{"compound": "Hf8Tl2Al2N5", "space_group": "P-3m1", "method": "DFT-r2SCAN", "net magnetic moment μ [μ_B/atom]": 0.00}
{"compound": "Cd3In2Se6", "space_group": "P3m1", "method": "r2SCAN+rVV10", "net magnetic moment μ [μ_B/atom]": 0.00}
{"compound": "LiCa3FeO6", "space_group": "R-3c", "method": "r2SCAN+U", "net magnetic moment μ [μ_B/atom]": 0.00}
{"compound": "TaMo2O8", "space_group": "Cm", "method": "r2SCAN+U+rVV10", "net magnetic moment μ [μ_B/atom]": 0.00}